PBEsol predicts that BaCoF6 (barium cobalt fluoride) (R-3m, rhombohedral) (remark: other calculations of this phase find no net moment) has a total magnetic moment of 1.00 μB/formula unit.

PBEsol predicts that Ca2NiGe2 (calcium nickel germanide) (C2/m, monoclinic) has a total magnetic moment of 0.00 μB/formula unit.

r²SCAN+rVV10 predicts that NpHf2Se6 (neptunium hafnium selenide) (C2/m, monoclinic) has a total magnetic moment of 0.00 μB/formula unit.

r2SCAN predicts that the Co-Zn compound Co3Zn (Imm2, orthorhombic) (remark: another spin order may be lower) has a total magnetic moment of 5.07 μB/formula unit.

PBEsol predicts that CoFe2 (Cmcm) (remark: doubtful) has a total magnetic moment of 0.65 μB/formula unit.

r2SCAN gives the Na-Cu-Al compound Na2CuAl2 (R-3m, rhombohedral) a total magnetic moment of 0.00 μB/formula unit.

SCAN+rVV10 gives Mg2IrO4 (magnesium iridium oxide) (P2/m, monoclinic) a total magnetic moment of 0.98 μB/formula unit.

r²SCAN+rVV10 predicts that RbNaAs2 (rubidium sodium arsenide) (C222_1, orthorhombic) has a total magnetic moment of 0.00 μB/formula unit.

r2SCAN gives CsTl3F4 (cesium thallium fluoride) (Pmc2_1, orthorhombic) a total magnetic moment of 0.00 μB/formula unit.

PBEsol predicts that L12 Pd3Fe (remark: doubtful) has a total magnetic moment of 4.30 μB/formula unit.

r²SCAN+rVV10 gives RbAg2TaTe4 (rubidium silver tantalum telluride) (I-42m, tetragonal) a total magnetic moment of 0.00 μB/formula unit.

rMGGAC gives F1 Ni1 O3 Sr2 (P4/nmm, tetragonal) (remark: another spin order may be lower) a total magnetic moment of 1.00 μB/formula unit.